- YPSe4 in P-1, electron carriers: r2SCAN + spin-orbit coupling 900 K Seebeck coefficient when doped to 1e+18 carriers per cubic centimeter -672 μV K⁻¹, 900 K Seebeck coefficient when doped to 1e+19 carriers per cubic centimeter -475 μV K⁻¹, 900 K Seebeck coefficient when doped to 1e+20 carriers per cubic centimeter -280 μV K⁻¹, 900 K Seebeck coefficient when doped to 1e+21 carriers per cubic centimeter -108 μV K⁻¹
- KAlP4O12 in C2/m, free holes: HSE06 + spin-orbit coupling (remark: The holes are so heavy that they may hop rather than move in bands, which the calculation assumes) 900 K Seebeck coefficient when doped to 1e+18 carriers per cubic centimeter 773 μV K⁻¹, 900 K Seebeck coefficient when doped to 1e+19 carriers per cubic centimeter 575 μV K⁻¹, 900 K Seebeck coefficient when doped to 1e+20 carriers per cubic centimeter 376 μV K⁻¹, 900 K Seebeck coefficient when doped to 1e+21 carriers per cubic centimeter 177 μV K⁻¹
- SrMgSn in Pnma, electron carriers: HSE06 + spin-orbit coupling 900 K Seebeck coefficient when doped to 1e+18 carriers per cubic centimeter -51 μV K⁻¹, 900 K Seebeck coefficient when doped to 1e+19 carriers per cubic centimeter -60 μV K⁻¹, 900 K Seebeck coefficient when doped to 1e+20 carriers per cubic centimeter -128 μV K⁻¹, 900 K Seebeck coefficient when doped to 1e+21 carriers per cubic centimeter -100 μV K⁻¹
- Bi2Te2S in P2_1/m, free holes: r2SCAN + spin-orbit coupling (remark: The undoped crystal's own electrons and holes change the coefficient by 10 μV/K or more up to 10¹⁹ per cm³ at 300 K, up to 10²⁰ at 600 K and up to 10²¹ at 900 K, and the second set's often at heavier doping and lower temperature too. Those values, of which some even have their sign reversed, hang on the gap, and on giving electrons and holes the same relaxation time. r2SCAN usually makes a gap too narrow. HSE06 gives these bands a gap of 0.18 eV) 900 K Seebeck coefficient when doped to 1e+18 carriers per cubic centimeter -149 μV K⁻¹, 900 K Seebeck coefficient when doped to 1e+19 carriers per cubic centimeter -145 μV K⁻¹, 900 K Seebeck coefficient when doped to 1e+20 carriers per cubic centimeter -92 μV K⁻¹, 900 K Seebeck coefficient when doped to 1e+21 carriers per cubic centimeter 119 μV K⁻¹